Simulation summary

r2SCAN+rVV10 gives a-Ge18Zr8.8Ti5.4Pb1.7O66.1 (remark: a learned potential made the glass) a ρ of 4.509 g/cm3, a Young's modulus (Y) of 73.087 GPa, a mean coordination of the cations of 5.000, an avg. bond length of 1.961 Å and an E_form of -2.461 eV/atom.
r2SCAN+rVV10 predicts that amorphous Zr67Al33 oxide (remark: a learned potential made the glass) has a ρ of 4.86 g/cm3.
r²SCAN predicts that intermetallic MoPtNi2 (No. 119) has a mass density of 13.22 g/cm3, a mean nearest-neighbor separation of 2.577 Å, a unit cell dimension a of 3.644 Å, a unit cell dimension c of 7.728 Å and a Pt-site bond length averaged over the 12 nearest neighbours of 2.629 Å.
r²SCAN gives intermetallic TaNbZn (No. 67) a mass density of 11.1 g/cm3.
Experiment gives SnB4O7 (β, Pmn21) a density of 4.44 g/cm³ (calculated from X-ray cell). r²SCAN gives tin(II) tetraborate (SnB4O7) (No. 2) a mass density of 2.87 g/cm3, a formation energy with respect to competing phases of 24 meV/atom and an E_coh per atom of 6.34 eV/atom.
r2SCAN+rVV10 gives barium tin sulfide (Ba4SnS5) (No. 79) a mass density of 4.39 g/cm3, a formation energy with respect to competing phases of 41 meV/atom and an E_coh per atom of 4.82 eV/atom.
r²SCAN gives tungsten-lanthanum metallic glass (76 at.% W and 24 at.% La) (remark: a learned potential made the glass) a ρ of 13.203 g/cm3 and an E_form of 0.500 eV/atom.
HSE gives CuBSi4N4 (No. 215) a mass density of 1.608 g/cm3, a mean nearest-neighbor separation of 1.632 Å, a unit cell dimension a of 6.305 Å and an avg. 1NN shell distance (Si site) of 1.551 Å.
HSE predicts that cesium strontium tin chloride (Cs2SrSnCl6) (No. 225) has a mass density of 3.130 g/cm3, a mean nearest-neighbor separation of 3.056 Å, a unit cell dimension a of 11.33 Å and a Sr-site bond length averaged over the 6 nearest neighbours of 2.850 Å.
r²SCAN gives intermetallic V3W5Cu2 (No. 11) a mass density of 13.90 g/cm3, a formation energy with respect to competing phases of 24 meV/atom, an E_coh per atom of 6.22 eV/atom and a DOS(E_F) of 0.46 per eV per atom.
r²SCAN predicts that intermetallic ZrMnAu2 (No. 129) has a mass density of 12.40 g/cm3, a formation energy with respect to competing phases of 75 meV/atom, an E_coh per atom of 4.40 eV/atom and a DOS(E_F) of 0.69 per eV per atom.
r2SCAN+rVV10 predicts that a-Hf29.4Al6.5O55.1N9 (remark: a learned potential made the glass) has a ρ of 8.72 g/cm3.
Measurements on Re7B3 (P63mc) find a density of 18.629 g/cm³ (X-ray). r²SCAN predicts that rhenium boride (Re7B3) (No. 186) has a mass density of 18.63 g/cm3, a formation energy with respect to competing phases of 12 meV/atom, an E_coh per atom of 7.38 eV/atom and a DOS(E_F) of 0.47 per eV per atom.
r²SCAN predicts that MnNi6Al (P4/mmm) has a mass density of 8.14 g/cm3, a formation energy with respect to competing phases of 8 meV/atom, an E_coh per atom of 4.65 eV/atom and a DOS(E_F) of 0.49 per eV per atom.
r²SCAN predicts that intermetallic Mg8Cu2AgIn3 (No. 123) has a mass density of 4.62 g/cm3, an E_coh per atom of 2.35 eV/atom and a DOS(E_F) of 0.339 per eV per atom.
r2SCAN+rVV10 gives Zr2CO2 (No. 11) a mass density of 6.19 g/cm3, a formation energy with respect to competing phases of 77 meV/atom, an E_coh per atom of 7.69 eV/atom and a DOS(E_F) of 0.04 per eV per atom.